Ga2SeTe2 (space group Cc, monoclinic), -1% biaxial strain in the (010) plane by r²SCAN → first-shell Ga bond distance (max.) 2.686 Å, (010) out-of-plane strain 0.521 %
GaBr2I (space group P-1) by HSE06+D3 → first-shell Ga bond distance (max.) 2.284 Å
Sn2Ga6Cu3Ca3Si (space group C2, monoclinic), at 3 GPa by r²SCAN → first-shell Ga bond distance (max.) 2.663 Å, ΔV/V -3.980 %